Computed values

tetragonal Zr$_2$VGa$_2$ in P4/mbm, no. 127 was studied in DFT-r2SCAN, where its volume of the conventional unit cell equals 184.7 Å³ and its number of atoms in the cell equals 10.
trigonal Ru$_6$PtNi$_2$ in P$\bar{3}$m1, no. 164 was studied in DFT-HSE06, where its volume of the conventional unit cell equals 117.2 Å³ and its number of atoms in the cell equals 9.
InGaN2 in Pmn21 was studied in DFT-PBE, where its volume of the conventional unit cell (8 atoms) equals 110.3 Å³.
Within DFT-HSE06, Ca2YSbO6 in Fm-3m is found to have a volume of the conventional unit cell of 555.9 Å³ and a number of formula units Z of 4.